Within PBEsol on HSE06 bands + spin-orbit coupling, GaAlSb2 (space group R3m) (at 2 GPa) is found to have a 300 K electron mobility averaged over x, y and z of 7797 cm² V⁻¹ s⁻¹, a μ_e in the basal plane at 300 K of 9022 cm² V⁻¹ s⁻¹ and a μ_n (∥ c, T = 300 K) of 5347 cm² V⁻¹ s⁻¹. Measurements on Al0.5Ga0.5Sb (alloy, F-43m) find an electron mobility of 119 cm²/(V s) (film, 4.1e+17 carriers per cm³, 300 K, Hall mobility, n-type, Te-doped, in the dark).
TbAl (space group No. 57) was studied in r2SCAN, where its vibrational Helmholtz free energy at 50 K equals 29 meV per atom, its vibrational Helmholtz free energy at 100 K equals 25 meV per atom, its vibrational Helmholtz free energy at 200 K equals 4 meV per atom, its vibrational Helmholtz free energy at 298 K equals -28 meV per atom, its vibrational Helmholtz free energy at 600 K equals -169 meV per atom and its vibrational Helmholtz free energy at 1000 K equals -415 meV per atom.
Within r2SCAN+rVV10, La8Ge3PTe4 (space group No. 166) is found to have a La 5d PDOS at E_F (states/eV/La atom) of 0.30, a La 4f PDOS at E_F (states/eV/La atom) of 0.032, a Ge 4s PDOS at E_F (states/eV/Ge atom) of 0.001, a Ge 4p PDOS at E_F (states/eV/Ge atom) of 0.094, a P 3p PDOS at E_F (states/eV/P atom) of 0.030 and a Te 5s PDOS at E_F (states/eV/Te atom) of 0.001.
cubic perovskite potassium zinc trifluoride was studied in r2SCAN, where its average QTAIM charge of K equals 0.90 e, its average QTAIM charge of Zn equals 1.52 e and its average QTAIM charge of F equals -0.80 e.
Within r2SCAN+rVV10, BaSnSeS (space group No. 186) is found to have a principal EFG component V_zz at the Ba site of 9.07 ×10²¹ V/m², a η of the EFG at Ba of 0.00, a Ba quadrupolar coupling magnitude of 51.7 MHz, a position of the highest-frequency peak in the barium NQR spectrum of 25.9 MHz, a principal EFG component V_zz at the Sn site of -18.5 ×10²¹ V/m² and a η of the EFG at Sn of 0.00.
Ti3SnO7 (space group No. 11) was studied in r2SCAN, where its mass per unit volume equals 4.71 g/cc, its formation energy ΔE_cp relative to the most competing phases equals 36 meV per atom and its cohesive energy E_c equals 6.32 eV atom⁻¹.
Within r2SCAN, silver orthogermanate (space group No. 2) is found to have a mass per unit volume of 7.21 g/cc.
Within r2SCAN with hybrid band edges, amorphous Ti1O1.22N0.52 on 4H-SiC (remark: a learned potential made the glass) is found to have a hole tunneling barrier of 0.777 eV.
Within HSE06, NaBiSi2O6 (space group No. 15) is found to have a calculated E_g of 5.11 eV.
hexagonal cadmium(II) telluride (+0.5% uniaxial strain along [0001]) was studied in PBEsol, where its lowest optical-branch frequency at the BZ center (negative for an imaginary mode) equals 27.59 cm⁻¹.
ScSbO4 (space group No. 109) was studied in r2SCAN, where its Sb quadrupolar coupling magnitude equals 145 MHz and its position of the highest-frequency peak in the antimony NQR spectrum equals 42.9 MHz.
Within HSE06+D3(BJ), C12F8N4S2 (space group C2/m) is found to have a calculated direct band gap of 1.474 eV and a hole effective mass m_h* harmonically averaged over directions of 1.496 m_e.
ScPd15Cu4 (space group No. 123) was studied in r2SCAN, where its Sc 3d orbital occupancy per atom equals 1.7, its barycentre of the filled part of the Sc 3d band referenced to the Fermi energy equals -2.75 eV, its Pd 4d orbital occupancy per atom equals 9.3, its barycentre of the filled part of the Pd 4d band referenced to the Fermi energy equals -2.69 eV, its Cu 3d orbital occupancy per atom equals 9.8 and its barycentre of the filled part of the Cu 3d band referenced to the Fermi energy equals -2.07 eV.
Within r2SCAN, Mg2Pt3Sn2 (space group R3m) is found to have a wavelength at the reflectance minimum of 460 nm and a reflectance at the dip of 38 %.
CrPaAsO6 (space group P-31c) was studied in r2SCAN+U, where its cell volume per atom equals 11.6 Å³/atom.
Within r2SCAN+rVV10 and r2SCAN, BaYS2F (space group No. 123) is found to have a dimensionless Fröhlich coupling strength for electrons of 3.16, a polaronic binding energy of a conduction electron of 88 meV, a conduction-band polaron mass of 0.87 m_e, a hole Fröhlich coupling constant of 3.94, a hole polaron stabilization energy of 111 meV and a polaron-renormalized hole effective mass of 1.9 m_e.
Ca2SnAs2 (space group No. 127) was studied in r2SCAN+rVV10, where its average QTAIM charge of Ca equals 1.40 e, its average QTAIM charge of Sn equals 0.06 e and its average QTAIM charge of As equals -1.43 e.
Within r2SCAN+U+rVV10, Tl5MnCl8 (space group No. 65) is found to have a magnitude of the Mn spin magnetic moment with spin-orbit coupling of 3.79 Bohr magnetons.
Within r2SCAN, CsAlSeS (space group No. 40) is found to have an electron band mass of 0.37 m_e.
Cu8Au3 (space group No. 12) was studied in r2SCAN, where its cell volume per atom equals 13.2 Å³/atom.
Ag(111) on Ni2B(112) (CuAl2 structure) was studied in r2SCAN+rVV10, where its separation work equals 2.73 J m⁻², its adhesion work (no more than twice the surface energy of the metal) equals 2.48 J m⁻², its wetting angle θ equals 0 ° and its metal–substrate distance equals 1.75 Å.
Within r2SCAN, quasi-harmonic to first order, Nd2Co2In (space group Cmmm) is found to have an α_V/3 at 300 K (r2SCAN) of 11.71 ppm/K, an average linear thermal expansion coefficient from 300 to 1000 K calculated with r2SCAN of 12.0 ppm/K, a Grüneisen γ (300 K, r²SCAN) of 1.27 and a r2SCAN thermal pressure coefficient at 300 K of 2.26 MPa/K.
A neutral Ca vacancy (next to 12 Al, 3 Ca and 1 Y) in Ca3YAl8 (space group P3m1) (36-atom cell) was studied in PBEsol, where its near-Fermi-level density of states (DOS, window half-width ≈ 0.4 eV) equals 0.527 states/eV per atom.
Within r2SCAN+U, Zn2CrSbO6 (space group No. 11) is found to have a saturation magnetization of 0.34 T.